{"formula": "Ru2ScSb", "sg": "Fm-3m", "xc": "DFT (r2SCAN)", "color coordinate L*": 78, "a*": -3, "CIE b*": 10, "C* value in CIELAB color space": 11}
{"formula": "Zn2Au4LaCa", "sg": "P4/mmm", "xc": "DFT (r2SCAN)", "color coordinate L*": 88, "a*": -2, "CIE b*": 9, "C* value in CIELAB color space": 9}
{"formula": "CaPd6In", "sg": "P-6m2", "xc": "DFT (r2SCAN)", "color coordinate L*": 81, "a*": 1, "CIE b*": 5, "C* value in CIELAB color space": 5}
{"formula": "CaCu6Ge2", "sg": "P4/mmm", "xc": "DFT (r2SCAN)", "color coordinate L*": 81, "a*": 2, "CIE b*": 3, "C* value in CIELAB color space": 4}
{"formula": "AgRuPu2", "sg": "P4/mmm", "xc": "DFT (r2SCAN)", "color coordinate L*": 80, "a*": -2, "CIE b*": 3, "C* value in CIELAB color space": 4}
{"formula": "Al4RhY2Ge2", "sg": "I4/mmm", "xc": "DFT (r2SCAN)", "color coordinate L*": 72, "a*": 0.00, "CIE b*": -3, "C* value in CIELAB color space": 3}
{"formula": "Ga2Cu9Sr3", "sg": "Immm", "xc": "DFT (r2SCAN)", "color coordinate L*": 81, "a*": 2, "CIE b*": 6, "C* value in CIELAB color space": 7}
{"formula": "SnIrNiLaP", "sg": "P4/nmm", "xc": "DFT (r2SCAN)", "color coordinate L*": 73, "a*": 3, "CIE b*": -3, "C* value in CIELAB color space": 4}